crystal	method	cell volume (Z = 2) [Å³]
double perovskite LiLa2TaO6	HSE06	259.0